Computed values

r2SCAN+SOC predicts that monoclinic AgMgGaTe3 (space group Cm) (remark: The undoped crystal's own electrons and holes change the coefficient by 10 μV/K or more up to 10¹⁸ per cm³ at 600 K and up to 10¹⁹ at 900 K, and the second set's often at heavier doping and lower temperature too. Those values, of which some even have their sign reversed, hang on the gap, and on giving electrons and holes the same relaxation time. r2SCAN usually makes a gap too narrow. HSE06 gives these bands a gap of 0.97 eV) has a undoped conductivity over relaxation time (third, 300 K) of 1.1e-05 ×10¹⁸ per Ω m s, a undoped conductivity over relaxation time (third, 600 K) of 0.0084 ×10¹⁸ per Ω m s and a undoped conductivity over relaxation time (third, 900 K) of 0.086 ×10¹⁸ per Ω m s.
HSE06+SOC predicts that monoclinic AgCdInS3 (space group Cm) has a undoped conductivity over relaxation time (900 K) of 0.0033 ×10¹⁸ per Ω m s.
r2SCAN+SOC gives hexagonal YMgGa (space group P-62m) (remark: The undoped crystal's own electrons and holes change the coefficient by 10 μV/K or more up to 10²⁰ per cm³ at 300 K, up to 10²¹ at 600 K and up to 10²¹ at 900 K, and the second set's often at heavier doping and lower temperature too. Those values, of which some even have their sign reversed, hang on the overlap, and on giving electrons and holes the same relaxation time. r2SCAN can close a real gap. HSE06 gives these bands no gap) a undoped conductivity over relaxation time (a, 300 K) of 25 ×10¹⁸ per Ω m s, a undoped conductivity over relaxation time (a, 600 K) of 28 ×10¹⁸ per Ω m s, a undoped conductivity over relaxation time (a, 900 K) of 32 ×10¹⁸ per Ω m s, a undoped conductivity over relaxation time (c, 300 K) of 82 ×10¹⁸ per Ω m s, a undoped conductivity over relaxation time (c, 600 K) of 80 ×10¹⁸ per Ω m s and a undoped conductivity over relaxation time (c, 900 K) of 83 ×10¹⁸ per Ω m s.
r2SCAN+SOC gives trigonal Ge3Te2Se (space group P3m1) (remark: The undoped crystal's own electrons and holes change the coefficient by 10 μV/K or more up to 10¹⁸ per cm³ at 600 K and up to 10¹⁹ at 900 K, and the second set's often at heavier doping and lower temperature too. Those values, of which some even have their sign reversed, hang on the gap, and on giving electrons and holes the same relaxation time. r2SCAN usually makes a gap too narrow. HSE06 gives these bands a gap of 0.57 eV) a undoped conductivity over relaxation time (a, 300 K) of 0.00073 ×10¹⁸ per Ω m s, a undoped conductivity over relaxation time (a, 600 K) of 0.14 ×10¹⁸ per Ω m s, a undoped conductivity over relaxation time (a, 900 K) of 1.2 ×10¹⁸ per Ω m s, a undoped conductivity over relaxation time (c, 600 K) of 0.16 ×10¹⁸ per Ω m s and a undoped conductivity over relaxation time (c, 900 K) of 1.2 ×10¹⁸ per Ω m s.
r2SCAN+SOC predicts that trigonal Li3NdSb2 (space group P-3m1) (remark: The undoped crystal's own electrons and holes change the coefficient by 10 μV/K or more up to 10¹⁹ per cm³ at 300 K, up to 10²⁰ at 600 K and up to 10²⁰ at 900 K, and the second set's often at heavier doping and lower temperature too. Those values, of which some even have their sign reversed, hang on the overlap, and on giving electrons and holes the same relaxation time. r2SCAN can close a real gap. In the DFT code and without spin-orbit coupling, HSE06 gives these bands a gap of 0.07 eV) has a undoped conductivity over relaxation time (300 K) of 7.1 ×10¹⁸ per Ω m s, a undoped conductivity over relaxation time (600 K) of 10 ×10¹⁸ per Ω m s and a undoped conductivity over relaxation time (900 K) of 14 ×10¹⁸ per Ω m s.
r2SCAN+SOC gives monoclinic TaS5 (space group P21/m) (remark: The undoped crystal's own electrons and holes change the coefficient by 10 μV/K or more up to 10²¹ per cm³ at 300 K, up to 10²¹ at 600 K and up to 10²¹ at 900 K, and the second set's often at heavier doping and lower temperature too. Those values, of which some even have their sign reversed, hang on the overlap, and on giving electrons and holes the same relaxation time. r2SCAN can close a real gap. HSE06 gives these bands no gap) a undoped conductivity over relaxation time (best conducting, 300 K) of 360 ×10¹⁸ per Ω m s, a undoped conductivity over relaxation time (best conducting, 600 K) of 360 ×10¹⁸ per Ω m s, a undoped conductivity over relaxation time (best conducting, 900 K) of 350 ×10¹⁸ per Ω m s, a undoped conductivity over relaxation time (second, 300 K) of 52 ×10¹⁸ per Ω m s, a undoped conductivity over relaxation time (second, 600 K) of 54 ×10¹⁸ per Ω m s and a undoped conductivity over relaxation time (second, 900 K) of 56 ×10¹⁸ per Ω m s.
r2SCAN+SOC gives arsenopyrite-type IrN2 (remark: The undoped crystal's own electrons and holes change the coefficient by 10 μV/K or more up to 10¹⁹ per cm³ at 600 K and up to 10²⁰ at 900 K, and the second set's often at heavier doping and lower temperature too. Those values hang on the gap, and on giving electrons and holes the same relaxation time. r2SCAN usually makes a gap too narrow. HSE06 gives these bands a gap of 1.10 eV) a undoped conductivity over relaxation time (best conducting, 300 K) of 0.00076 ×10¹⁸ per Ω m s, a undoped conductivity over relaxation time (best conducting, 600 K) of 0.20 ×10¹⁸ per Ω m s, a undoped conductivity over relaxation time (best conducting, 900 K) of 1.9 ×10¹⁸ per Ω m s, a undoped conductivity over relaxation time (second, 300 K) of 0.00067 ×10¹⁸ per Ω m s, a undoped conductivity over relaxation time (second, 600 K) of 0.14 ×10¹⁸ per Ω m s and a undoped conductivity over relaxation time (second, 900 K) of 1.2 ×10¹⁸ per Ω m s.
HSE06+SOC gives tetragonal BeCdSn2P4 (space group I-4) a undoped conductivity over relaxation time (900 K) of 0.00048 ×10¹⁸ per Ω m s.
HSE06+SOC gives Cu2ZrTeSe2 (space group C2/m) a undoped conductivity over relaxation time (best conducting, 300 K) of 7.6e-05 ×10¹⁸ per Ω m s, a undoped conductivity over relaxation time (best conducting, 600 K) of 0.051 ×10¹⁸ per Ω m s, a undoped conductivity over relaxation time (best conducting, 900 K) of 0.54 ×10¹⁸ per Ω m s, a undoped conductivity over relaxation time (second, 300 K) of 1.9e-05 ×10¹⁸ per Ω m s, a undoped conductivity over relaxation time (second, 600 K) of 0.013 ×10¹⁸ per Ω m s and a undoped conductivity over relaxation time (second, 900 K) of 0.14 ×10¹⁸ per Ω m s.
r2SCAN+SOC predicts that triclinic Ag2Te4O11 (space group P-1) (remark: The holes are so heavy that they may hop rather than move in bands, which the calculation assumes) has a undoped conductivity over relaxation time (900 K) of 0.00012 ×10¹⁸ per Ω m s.
HSE06+SOC gives triclinic Nb3S5 (space group P1) a undoped conductivity over relaxation time (300 K) of 3.4 ×10¹⁸ per Ω m s, a undoped conductivity over relaxation time (600 K) of 6.6 ×10¹⁸ per Ω m s and a undoped conductivity over relaxation time (900 K) of 10 ×10¹⁸ per Ω m s.
r2SCAN+SOC predicts that hexagonal BaSb (space group P-62m) (remark: The undoped crystal's own electrons and holes change the coefficient by 10 μV/K or more up to 10¹⁹ per cm³ at 600 K and up to 10²⁰ at 900 K, and the second set's often at heavier doping and lower temperature too. Those values, of which some even have their sign reversed, hang on the gap, and on giving electrons and holes the same relaxation time. r2SCAN usually makes a gap too narrow. HSE06 gives these bands a gap of 0.50 eV) has a undoped conductivity over relaxation time (a, 300 K) of 0.0022 ×10¹⁸ per Ω m s, a undoped conductivity over relaxation time (a, 600 K) of 0.088 ×10¹⁸ per Ω m s, a undoped conductivity over relaxation time (a, 900 K) of 0.34 ×10¹⁸ per Ω m s, a undoped conductivity over relaxation time (c, 300 K) of 0.019 ×10¹⁸ per Ω m s, a undoped conductivity over relaxation time (c, 600 K) of 0.90 ×10¹⁸ per Ω m s and a undoped conductivity over relaxation time (c, 900 K) of 4.6 ×10¹⁸ per Ω m s.
r2SCAN+SOC gives monoclinic Cu2CdGeSeS3 (space group Cm) (remark: The undoped crystal's own electrons and holes change the coefficient by 10 μV/K or more up to 10¹⁸ per cm³ at 600 K and up to 10¹⁹ at 900 K, and the second set's often at heavier doping and lower temperature too. Those values, of which some even have their sign reversed, hang on the gap, and on giving electrons and holes the same relaxation time. r2SCAN usually makes a gap too narrow. HSE06 gives these bands a gap of 1.40 eV) a undoped conductivity over relaxation time (600 K) of 0.016 ×10¹⁸ per Ω m s and a undoped conductivity over relaxation time (900 K) of 0.21 ×10¹⁸ per Ω m s.
r2SCAN+SOC gives BaPt2S4 (space group P21/m) (remark: The undoped crystal's own electrons and holes change the coefficient by 10 μV/K or more up to 10¹⁸ per cm³ at 900 K, and the second set's often at heavier doping and lower temperature too. Those values hang on the gap, and on giving electrons and holes the same relaxation time. r2SCAN usually makes a gap too narrow. HSE06 gives these bands a gap of 2.12 eV) a undoped conductivity over relaxation time (900 K) of 0.0022 ×10¹⁸ per Ω m s.
r2SCAN+SOC gives orthorhombic ScPt2Si (space group Cmcm) (remark: The undoped crystal's own electrons and holes change the coefficient by 10 μV/K or more up to 10²¹ per cm³ at 300 K, up to 10²¹ at 600 K and up to 10²¹ at 900 K, and the second set's often at heavier doping and lower temperature too. Those values hang on the overlap, and on giving electrons and holes the same relaxation time) a undoped conductivity over relaxation time (c, 300 K) of 140 ×10¹⁸ per Ω m s, a undoped conductivity over relaxation time (c, 600 K) of 140 ×10¹⁸ per Ω m s and a undoped conductivity over relaxation time (c, 900 K) of 150 ×10¹⁸ per Ω m s.
HSE06+SOC predicts that monoclinic CdZnSe2 (space group Cm) has a undoped conductivity over relaxation time (best conducting, 900 K) of 7.9e-05 ×10¹⁸ per Ω m s, a undoped conductivity over relaxation time (second, 900 K) of 7.7e-05 ×10¹⁸ per Ω m s and a undoped conductivity over relaxation time (third, 900 K) of 7.5e-05 ×10¹⁸ per Ω m s.